{"formula": "amorphous Hf0.55Ti0.45O2", "xc": "r²SCAN+rVV10", "remark": "a learned potential made the glass; this method failed its lab check; its conductivities tend to be low", "Allen-Feldman thermal conductivity at 300 K [W/(m K)]": 0.896, "thermal diffusivity at 300 K [mm²/s]": 0.345}
{"formula": "Ag2B2SeS3", "sg": "C2", "xc": "DFT (r2SCAN)", "remark": "signs depend on the cell's orientation", "piezoelectric stress coefficient (e34) [C/m²]": 0.20, "piezoelectric stress coefficient (e36) [C/m²]": 0.16}